Computed values

formula; space group; system; functional; remark; result
CdTe; -; As migration by the interstitial mechanism, zinc-blende, charge -1; RPA+ on HSE06's orbitals; this method missed its lab check; energy barrier for migration in three dimensions 0.56 eV
AlZn2Ca; R-3m, rhombohedral; -; HSE12; -; "average DOS within approximately ±0.2 eV of the Fermi level 0.325 states/eV per atom; average electron speed at the Fermi level 8.825 10⁵ m/s"
Zn6Au2Ba; P4/mmm, tetragonal; -; r²SCAN; -; DOS at the Fermi level 0.32 per eV per atom
Ni2Mn3Cr; Amm2, orthorhombic; -; LDA; -; "power reflection coefficient at 589 nm 72.95 %; refractive index n (λ = 589 nm) 3.735; absorption index k at 589 nm 5.729; refractive index n (λ = 193 nm) 0.907; absorption index k at 193 nm 2.198"
InCaTlCl6; P-31c, trigonal; -; r2SCAN+rVV10 shifted to the HSE06 gap; -; "refractive index for 589 nm light polarised normal to the c axis 1.82; refractive index n_c at 589 nm 1.81"
Y2O3 glass; -; C incorporated on the Y site, mean over sites; HSE06; "this method failed its lab check; a learned potential made the glass"; effective U for charge state 0 -2.12 eV
C12H12Cl4CuN2; P-1; -; r2SCAN+rVV10; -; "44 component of the elastic stiffness tensor in Voigt notation 16.2 GPa; 55 component of the elastic stiffness tensor in Voigt notation 6.5 GPa; 66 component of the elastic stiffness tensor in Voigt notation 3.6 GPa; 14 component of the elastic stiffness tensor in Voigt notation -4.6 GPa; 15 component of the elastic stiffness tensor in Voigt notation 0.7 GPa; 16 component of the elastic stiffness tensor in Voigt notation 0.6 GPa"
Ti5ScN6; C2/m, monoclinic; -; r²SCAN; -; "surface energy for the energetically favored orientation and termination 1.47 J m⁻²; work function of the most stable termination of the lowest-energy surface 2.55 eV"